We ran r2SCAN+rVV10 on GeSi₃C₄ (space group No. 186) and found that its magnetic moment is 0.00 μB per formula unit. We ran AM05 on Hf₃MnO (space group No. 221) (remark: another spin order may be lower) and found that its magnetic moment is 2.43 μB per formula unit. We ran r2SCAN on Sr₂Sn₂Te (space group No. 166) and found that its magnetic moment is 0.00 μB per formula unit. When ThPtGe₂Si (space group No. 107) is calculated with r2SCAN+rVV10, the magnetic moment is 0.00 μB per formula unit.